Simulation summary

Pd(111) on Al2O3(100) (β-gallia structure) was studied in r2SCAN+rVV10 with HSE06 band edges, where its barrier height ΦBn equals 3.28 eV.
Within r2SCAN, MgRhIn5 [P4/mmm] is found to have a Bader partial charge averaged over Mg sites of 1.52 e, a Bader partial charge averaged over Rh sites of -0.95 e and a Bader partial charge averaged over In sites of -0.11 e.
A N-on-Ga antisite defect (N_Ga) in GaAl2N3 [Cm] (2a (0, 0, 0), allowed μi giving the lowest defect ΔHf) was studied in r2SCAN with HSE06 band edges, where its formation energy E_f of the defect with charge +2 for a Fermi level at the top of the valence band equals 5.70 eV, its formation energy E_f of the defect with charge +1 for a Fermi level at the top of the valence band equals 6.65 eV, its formation energy E_f of the defect with charge 0 for a Fermi level at the top of the valence band equals 8.96 eV, its formation energy E_f of the defect with charge -1 for a Fermi level at the top of the valence band equals 11.73 eV, its formation energy E_f of the defect with charge -3 for a Fermi level at the top of the valence band equals 19.12 eV and its formation energy E_f of the defect with charge -4 for a Fermi level at the top of the valence band equals 24.49 eV.
Within r2SCAN, CuGa12Al6 [R-3] is found to have an electron occupation of the 3p subshell per aluminum atom of 2.0 and a band center ε_3p − EF of occupied Al states of -4.34 eV.
Within r2SCAN, BaSrAmSbO6 [P-1] is found to have an energy above the convex hull of 13 meV per atom, a crystal binding energy relative to isolated atoms of 5.29 eV atom⁻¹, a mass density of 7.48 g/cm3 and a formation energy per atom including spin-orbit coupling of -2.734 eV atom⁻¹.
Within HSE06, a Se vacancy (V_Se) in MgHg2Cd2Se5 [I-4m2] (on the 2c site with fractional coordinates (0, 0.5, 0.25)) (remark: further charges may be stable) is found to have a (2+/0) transition level above the valence band of 0.88 eV and a (2+/0) transition level below the conduction band of 0.09 eV.
AgAu2Zn [Imm2] was studied in r2SCAN, where its main component Vzz of the EFG tensor at Ag equals 2.55 ×10²¹ V/m², its η of the EFG at Ag equals 0.82, its main component Vzz of the EFG tensor at Zn equals -1.09 ×10²¹ V/m², its η of the EFG at Zn equals 0.62, its absolute value of eQV_zz/h at the zinc nucleus equals 3.23 MHz and its highest pure quadrupole resonance frequency of zinc equals 0.910 MHz.
Within r2SCAN, the (101) surface of Cu4CdZnSn2S8 [P-42m] is found to have an E_surf of 0.61 J/m2.
Within PBEsol, dizirconium silicide [I4/mcm] (fixed Zr2Ge cell) (remark: without LO-TO splitting) is found to have an ω_max(Γ) of 329 1/cm.
Y6In2CO [Fm-3m] was studied in r2SCAN, where its bare conduction-electron plasma energy Ep equals 3.05 eV, its ħω of the lowest plasmon equals 0.65 eV, its interband absorption onset energy equals 0.82 eV, its above-plasmon transparency window width equals 0.17 eV, its solar absorptance of an opaque sample equals 52 % and its luminous transmittance of a 10 nm thick film equals 25 %.
CeV3(BO3)4 [R32] was studied in r2SCAN+U, where its main component Vzz of the EFG tensor at V equals 7.96 ×10²¹ V/m², its η of the EFG at V equals 0.30, its absolute value of eQV_zz/h at the vanadium nucleus equals 10.0 MHz and its highest pure quadrupole resonance frequency of vanadium equals 2.13 MHz.
Within HSE06, NbCoNiAl [F-43m] (at 4.5 GPa) (remark: doubtful) is found to have a lowest zone-center optical phonon frequency (negative if imaginary) of 203.7 1/cm.